DFT results

TlCaScF6 (F-43m) / r²SCAN0 / theoretical Eg^dir 7.82 eV / crystal density 4.33 g/cm^3 / signed distance to the hull of all other phases (positive above) 34 meV atom⁻¹
Y2O2(O2) (C2/m) / HSE06 / theoretical Eg^dir 5.87 eV / crystal density 5.22 g/cm^3